Simulation summary

Compound & Symmetry & Case & Theory & Lowest optical phonon at the zone centre (negative if imaginary) [cm⁻¹] \\
\hline
BeCdSn₂SbAs₃ & Cm & biaxially strained by -2.4% in the (001) plane & r2SCAN & 53.15 \\
Pb₄ZnSe₂Te₃ & I4mm & - & PBEsol & -92.78 \\